Computed values

Q: What does r2SCAN give for Mn2NiAuN (P4/mmm)?
A: The logarithmic derivative of the magnetic moment with respect to volume is 0.63 and the K is 155 GPa.

Q: What does r2SCAN give for YbMnSi (Pnma)?
A: The logarithmic derivative of the magnetic moment with respect to volume is 0.50 and the K is 67.2 GPa.

Q: What does r2SCAN+rVV10 give for NaTiVTe4 (P1)?
A: The logarithmic derivative of the magnetic moment with respect to volume is 0.05 and the K is 28.7 GPa.

Q: What does r2SCAN give for Ta2CrCo3 (No. 166)?
A: The logarithmic derivative of the magnetic moment with respect to volume is 1.85 and the K is 219 GPa.

Q: What does r2SCAN+rVV10 give for Ba8SbP4 (No. 12)?
A: The logarithmic derivative of the magnetic moment with respect to volume is -0.65 and the K is 17.5 GPa.

Q: What does r2SCAN+rVV10 give for Ta2MoSeS5 (No. 8)?
A: The logarithmic derivative of the magnetic moment with respect to volume is 2.41 and the K is 38.3 GPa.

Task: estimate the r2SCAN result for VFe2Zn (No. 225).
Answer: logarithmic derivative of the magnetic moment with respect to volume 1.22 and K 130 GPa

Q: What does r2SCAN give for Fe5Ge3 (No. 63)?
A: The logarithmic derivative of the magnetic moment with respect to volume is 0.94 and the K is 140 GPa.

Task: estimate the r2SCAN result for Y3GaO (No. 63).
Answer: logarithmic derivative of the magnetic moment with respect to volume -0.74 and K 85.1 GPa

Q: What does r2SCAN give for Ce2PdGa10 (No. 139)?
A: The logarithmic derivative of the magnetic moment with respect to volume is 0.37 and the K is 79.7 GPa.

Task: estimate the r2SCAN result for Ti2Nb10InSn3 (Pmmm).
Answer: logarithmic derivative of the magnetic moment with respect to volume 4.82 and K 156 GPa

Q: What does r2SCAN give for FeCuSb (No. 129)?
A: The logarithmic derivative of the magnetic moment with respect to volume is 0.58 and the K is 106 GPa.

Task: estimate the r2SCAN result for Ba5Au2Sn (No. 140).
Answer: logarithmic derivative of the magnetic moment with respect to volume 0.16 and K 23.7 GPa

Task: estimate the r2SCAN result for La2RhSi2 (No. 12).
Answer: logarithmic derivative of the magnetic moment with respect to volume 1.29 and K 72.8 GPa

Task: estimate the r2SCAN result for Nb3WS6 (No. 182).
Answer: logarithmic derivative of the magnetic moment with respect to volume 1.52 and K 117 GPa